{"formula": "Sr₂Ni₃ZnAs₄", "sg": "P-4m2", "xc": "r²SCAN", "unscreened plasma energy of free electrons [eV]": 3.56, "least unscreened plasma energy over polarisations [eV]": 2.37, "lowest plasmon [eV]": 15.29, "sunlight absorbed by an opaque piece [%]": 49, "daylight through a 10 nm film [%]": 55, "width of hyperbolic range [eV]": 0.00}
{"formula": "Y₈SbAs₃Te₄", "sg": "R-3m", "xc": "r2SCAN+rVV10", "unscreened plasma energy of free electrons [eV]": 3.56, "least unscreened plasma energy over polarisations [eV]": 2.89, "lowest plasmon [eV]": 1.49, "width of clear window above plasmon [eV]": 0.00, "sunlight absorbed by an opaque piece [%]": 61, "daylight through a 10 nm film [%]": 58}
{"formula": "MgTiNb", "sg": "P4/nmm", "xc": "r²SCAN", "unscreened plasma energy of free electrons [eV]": 3.74, "least unscreened plasma energy over polarisations [eV]": 3.27, "lowest plasmon [eV]": 11.84, "plasmonic quality −ε1/ε2 at 633 nm": 0.64, "sunlight absorbed by an opaque piece [%]": 36, "daylight through a 10 nm film [%]": 27}
{"formula": "MgPd₃As", "sg": "C2/m", "xc": "r²SCAN", "unscreened plasma energy of free electrons [eV]": 4.18, "least unscreened plasma energy over polarisations [eV]": 3.25, "lowest plasmon [eV]": 14.83, "plasmonic quality −ε1/ε2 at 633 nm": 0.39, "sunlight absorbed by an opaque piece [%]": 37, "daylight through a 10 nm film [%]": 25}
{"formula": "Mg9ZnGa2", "sg": "P4/mmm", "xc": "r²SCAN", "unscreened plasma energy of free electrons [eV]": 7.25, "least unscreened plasma energy over polarisations [eV]": 6.95, "lowest plasmon [eV]": 11.99, "plasmonic quality −ε1/ε2 at 633 nm": 1.9, "sunlight absorbed by an opaque piece [%]": 16, "daylight through a 10 nm film [%]": 20}
{"formula": "La₄AsNSe₂", "sg": "P2/m", "xc": "r2SCAN+rVV10", "unscreened plasma energy of free electrons [eV]": 3.08, "least unscreened plasma energy over polarisations [eV]": 2.89, "lowest plasmon [eV]": 11.50, "sunlight absorbed by an opaque piece [%]": 65, "daylight through a 10 nm film [%]": 74, "width of hyperbolic range [eV]": 0.00}
{"formula": "TiPt₃Al₂", "sg": "P-3m1", "xc": "r²SCAN", "unscreened plasma energy of free electrons [eV]": 4.10, "least unscreened plasma energy over polarisations [eV]": 3.21, "lowest plasmon [eV]": 18.77, "plasmonic quality −ε1/ε2 at 633 nm": 0.26, "sunlight absorbed by an opaque piece [%]": 40, "daylight through a 10 nm film [%]": 31}
{"formula": "MnIrPd₆", "sg": "Fm-3m", "xc": "r²SCAN", "unscreened plasma energy of free electrons [eV]": 5.20, "least unscreened plasma energy over polarisations [eV]": 5.04, "lowest plasmon [eV]": 21.10, "plasmonic quality −ε1/ε2 at 633 nm": 0.88, "sunlight absorbed by an opaque piece [%]": 25, "daylight through a 10 nm film [%]": 26}
{"formula": "ordered Hf₀.₅Zr₀.₅Au₃", "sg": "Pmm2", "xc": "r²SCAN", "unscreened plasma energy of free electrons [eV]": 4.54, "least unscreened plasma energy over polarisations [eV]": 3.66, "lowest plasmon [eV]": 12.04, "sunlight absorbed by an opaque piece [%]": 44, "daylight through a 10 nm film [%]": 27, "width of hyperbolic range [eV]": 0.00}
{"formula": "YPd₂Bi", "sg": "Pmmn", "xc": "r²SCAN", "unscreened plasma energy of free electrons [eV]": 2.30, "least unscreened plasma energy over polarisations [eV]": 2.02, "lowest plasmon [eV]": 11.99, "plasmonic quality −ε1/ε2 at 633 nm": 0.24, "sunlight absorbed by an opaque piece [%]": 46, "daylight through a 10 nm film [%]": 32}
{"formula": "La₃Au₂Zn₉", "sg": "Immm", "xc": "r²SCAN", "unscreened plasma energy of free electrons [eV]": 3.36, "least unscreened plasma energy over polarisations [eV]": 2.92, "lowest plasmon [eV]": 12.50, "plasmonic quality −ε1/ε2 at 633 nm": 0.46, "sunlight absorbed by an opaque piece [%]": 33, "daylight through a 10 nm film [%]": 23}
{"formula": "TiMoGaC", "sg": "P-6m2", "xc": "r²SCAN", "unscreened plasma energy of free electrons [eV]": 3.48, "least unscreened plasma energy over polarisations [eV]": 2.08, "lowest plasmon [eV]": 18.15, "sunlight absorbed by an opaque piece [%]": 46, "daylight through a 10 nm film [%]": 25, "width of hyperbolic range [eV]": 0.00}
{"formula": "Sc6Sb5Se", "sg": "C2/m", "xc": "r²SCAN", "unscreened plasma energy of free electrons [eV]": 3.08, "least unscreened plasma energy over polarisations [eV]": 3.03, "lowest plasmon [eV]": 15.99, "sunlight absorbed by an opaque piece [%]": 58, "daylight through a 10 nm film [%]": 31, "width of hyperbolic range [eV]": 0.00}
{"formula": "CoPt₄", "sg": "I4/m", "xc": "r²SCAN", "unscreened plasma energy of free electrons [eV]": 4.81, "plasmonic quality −ε1/ε2 at 633 nm": 0.45, "sunlight absorbed by an opaque piece [%]": 29, "daylight through a 10 nm film [%]": 14, "width of hyperbolic range [eV]": 0.00, "mean interband ε2 from 800 to 2500 nm": 65}
{"formula": "Ca₂Pt₆B", "sg": "Fm-3m", "xc": "r²SCAN", "unscreened plasma energy of free electrons [eV]": 4.11, "lowest plasmon [eV]": 13.61, "plasmonic quality −ε1/ε2 at 633 nm": 0.17, "sunlight absorbed by an opaque piece [%]": 41, "daylight through a 10 nm film [%]": 20, "mean interband ε2 from 800 to 2500 nm": 24}
{"formula": "GdZnGa", "sg": "P6₃/mmc", "xc": "r²SCAN", "unscreened plasma energy of free electrons [eV]": 4.11, "least unscreened plasma energy over polarisations [eV]": 3.75, "lowest plasmon [eV]": 13.96, "plasmonic quality −ε1/ε2 at 633 nm": 0.11, "sunlight absorbed by an opaque piece [%]": 47, "daylight through a 10 nm film [%]": 32}